Calculated properties

LiPa5Se8 (I-4) was studied in DFT-r2SCAN, where its occupation n_6d per Pa atom equals 2.5, its occupation n_5f per Pa atom equals 2.0, its centre of gravity of the occupied Pa 5f states with respect to the Fermi energy equals -1.00 eV, its occupation n_4p per Se atom equals 4.3 and its centre of gravity of the occupied Se 4p states with respect to the Fermi energy equals -4.39 eV.